First-principles data

CsCl-type LaHg (space group Pm-3m, cubic); r2SCAN meta-GGA; unit cell volume (2 atoms) 59.14 Å³; volume per atom 29.57 Å³
triclinic C18H16Cl2N2O10 (space group P-1, triclinic); r2SCAN+rVV10; unit cell volume 475.2 Å³; number of formula units Z 1; volume per atom 9.900 Å³